Calculated properties

Task: estimate the r²SCAN result for ZrPdGa₂ [P4/mmm].
Answer: heat of formation -0.6 eV/atom

Q: What does r²SCAN give for Laves phase U₂Fe₃Ge?
A: The plasma energy ħω_p is 2.28 eV, the vF,rms is 1.69 ×10⁵ m/s, the ρ·λ is 18.8 ×10⁻¹⁶ Ω m², the smallest intraband plasma frequency is 1.99 eV, the largest principal plasma frequency is 2.76 eV and the resistivity–mean free path product along the best axis is 14.4 ×10⁻¹⁶ Ω m².

Task: estimate the r²SCAN result for Pd₆Au₂B [Fm3̄m].
Answer: rigidity modulus 42.3 GPa, elastic modulus 117 GPa, transverse contraction ratio 0.39, ρ 13.1 g/cm³, bulk modulus B 173 GPa and universal anisotropy index A^U 0.30

Task: estimate the r²SCAN result for cubic antiperovskite Ca₃BiN (calculated at 600 K).
Answer: heat-carrier mean free path (median) 3.8 nm, median vg of heat-carrying phonons 2.6 km/s and median τph (heat carriers) 3.3 ps